DFT results

A boron-on-silicon substitution neighboring a hydrogen interstitial defect in low quartz (silicon(IV) oxide) was studied in PBE0 (remark: B_Si–H_i(-2) is lower with its parts further apart; the host may rearrange around B_Si–H_i(-2)), where its charge-state transition level (0/2-) referenced to the VBM equals 7.27 eV.